Computed values

- amorphous Hf84Al8La8 oxide: r2SCAN+rVV10 (remark: a learned potential made the glass) mass density 8.739 g/cm3, elastic modulus (E) 142.663 GPa, mean cation coordination number 6.271, mean bond length 2.127 angstrom, formation energy -3.697 eV per atom
- MgMnRh2 (P4/mmm): r²SCAN plasma frequency ω_p 3.74 eV, root-mean-square Fermi velocity 3.74 ×10⁵ m/s, ρλ 14.5 ×10⁻¹⁶ Ω m², smallest intraband plasma frequency 3.73 eV, maximum plasma frequency 3.77 eV, ρ_0λ along the best axis 14.3 ×10⁻¹⁶ Ω m²
- AgCuIn2Se2Te2 (C2): r²SCAN volume 29.1 Å3/atom
- Rb2SrPuO4 (P2/m): r²SCAN splitting between the top valence band and the next same-spin band 0.13 eV
- C7H7CuNO6 (C2/c): r2SCAN+rVV10 on-site magnetic moment m_N 0.04 Bohr magnetons, on-site magnetic moment m_Cu 0.71 Bohr magnetons
- RbOs2O6 β-pyrochlore: r2SCAN, corrected for spin-orbit coupling ΔH_f -1.35 eV per atom
- Sr4Rh9Ga5 (R-3m): r²SCAN Re ε_r at 633 nm wavelength -6.8, absorptive part ε_2 of the complex permittivity for 633 nm light 17
- (10-1)-oriented CsNS2O4F2 surface (P21/c), terminated by O over N, from the bulk band edges: HSE06 E_vac − E_CBM 1.18 eV
- BaGeSiS4 (P21/m), vacancy on the Si sublattice, in the growth environment that most promotes this defect: r2SCAN+rVV10 with HSE06 band edges defect formation energy at the valence band maximum (q = -4) 11.55 eV
- MgFe2O4 (Imma): vdW-DF2 (remark: without LO-TO splitting) highest optical phonon frequency at Γ 584 cm-1
- C28H29ClCuN3O4 (P1): r2SCAN+rVV10 formation energy relative to the convex hull 305 meV per atom, cohesive energy 4.82 eV per atom, ρ 1.58 g/cm3
- Ag3AuZn3 (Cmmm): r²SCAN plasma frequency ω_p 6.27 eV, root-mean-square Fermi velocity 9.23 ×10⁵ m/s, ρλ 12.4 ×10⁻¹⁶ Ω m², smallest intraband plasma frequency 5.58 eV, maximum plasma frequency 6.63 eV, ρ_0λ along the best axis 11.6 ×10⁻¹⁶ Ω m²
- Mo5W4 (P-3m1): HSE06 calculated bandgap energy 0.00 eV
- Pt5HgZn4 (P4/m), (100) surface: r²SCAN surface formation energy 1.45 J/m²
- Ba4O3 (P-43m), vacancy on the Ba sublattice, in the growth environment that most promotes this defect: r2SCAN+rVV10 with HSE06 band edges (remark: further charges may be stable) formation energy for E_F in the middle of the band gap 2.16 eV
- Ba3Zr2S7 (I4/mmm): r2SCAN with spin–orbit coupling energy separation of the spin-split valence bands 0.00 meV, linear spin-splitting coefficient for holes 0.00 eV Å, conduction-band spin splitting 0.00 meV, coefficient α of the linear-in-k spin splitting in the conduction band 0.00 eV Å
- glassy 88.7Ga2O3·11.3HfO2: r2SCAN+rVV10 (remark: a learned potential made the glass) mass density 5.63 g/cm3
- zinc blende GaAs: r²SCAN (remark: signs depend on the cell's orientation) ionic contribution to the electro-optic coefficient r41 1.01 pm/V
- Sr2Ir3Au (R-3m): SG4 ΔH_f -0.22 eV per atom
- Sc2ZrZn (Imm2): r²SCAN Re ε_r at 633 nm wavelength 0.44, absorptive part ε_2 of the complex permittivity for 633 nm light 21
- BaMn2Si2O7 (C2/c): r2SCAN+U ΔH_f -2.87 eV per atom
- Bi2PdZrO6 (C2): r²SCAN formation energy relative to the convex hull 109 meV per atom, cohesive energy 4.92 eV per atom, ρ 8.35 g/cm3, formation enthalpy with spin-orbit coupling -1.692 eV per atom
- Sc3Sn7 (Cmmm): r²SCAN interband contribution to ε_2 at 3 eV 18, interband contribution to ε_2 at 5 eV 7.8
- CeFeRhSi2 (I-4m2): r²SCAN n(Ce 5d) per atom summed over filled states 2.4, normalized first moment of the occupied Ce 5d projected density of states about E_F -2.79 eV, n(Ce 4f) per atom summed over filled states 1.1, normalized first moment of the occupied Ce 4f projected density of states about E_F -0.49 eV, n(Fe 3d) per atom summed over filled states 6.9, normalized first moment of the occupied Fe 3d projected density of states about E_F -1.80 eV